DFT results

With r²SCAN, we obtain for SrAlGe in P63/mmc a shear modulus of 38.2 GPa, a Young's modulus of 91.3 GPa, a Poisson ratio of 0.19, a density of 4.07 g/cm³, a hydrostatic bulk modulus of 45.9 GPa and a universal anisotropy index of 0.46. With r2SCAN+rVV10, we obtain for LiTlInI3 in P2_1/m, #11 an electrons per atom (filled shells, I 5p) of 5.4 and a band centre from the valence band top (filled shells, I 5p) of -2.14 eV. Calculations on CdAu2O4 in I4_1/a, #88 with HSE06 yield a calculated least direct gap of 2.98 eV. Calculations on the CuTe(001) [Pmmn]/Cu(100) [Fm-3m] interface, fit 2 with r2SCAN+rVV10 yield a work of separation of 1.15 J/m², a shortest distance across of 2.64 Å and a contact potential of 0.0147 eV. Calculations on Ba3AgTe2O9 in P-3m1 with r²SCAN yield a states at the Fermi level of 0.059 per eV per atom. With HSE06, we obtain for SrCuF4 in Cmc21 an electronic permittivity of 2.29, a refractive index of 1.51, a birefringence of 0.057, a reflectance below the gap of 0.042 and an electronic polarisability of 5.88 Å³ per formula unit. With r²SCAN, we obtain for TaVB4 in Immm a field gradient Vzz (Ta) of 6.63 ×10²¹ V/m², a field gradient's asymmetry (Ta) of 0.23, a quadrupole coupling size (Ta) of 508 MHz, a highest NQR line (Ta) of 108 MHz, a field gradient Vzz (V) of 1.71 ×10²¹ V/m² and a field gradient's asymmetry (V) of 0.50. Calculations on MgZrPdAl in F-43m with OFR2 yield a density of states within about 0.2 eV of the Fermi level of 0.438 states/eV per atom and a mean Fermi velocity of 5.051 10⁵ m/s. With r2SCAN+rVV10, we obtain for LiTl2Cl3 in Pnma a formation energy of -1.49 eV/atom. Calculations on Cd8Zn23CoTe32 in P-42m, #111 with PBEsol yield a shear modulus of 21 GPa and a Young's modulus of 54 GPa. With r2SCAN+rVV10, we obtain for RbCuMnTe2 in I-4m2, #119 a mean phonon frequency (Rb) of 69 cm-1, a mean phonon frequency (Cu) of 92 cm-1, a mean phonon frequency (Mn) of 160 cm-1 and a mean phonon frequency (Te) of 101 cm-1. With r2SCAN+rVV10, we obtain for amorphous Si–C–N–H (43 at.% Si, 9 at.% C, 27 at.% N and 21 at.% H, mass density 2.401 g cm⁻³) (remark: a learned potential made the glass) a Young's modulus of 140.432 GPa, a mean bond length of 1.885 Å, a formation energy of -0.412 eV/atom and a pressure of -1.195 GPa.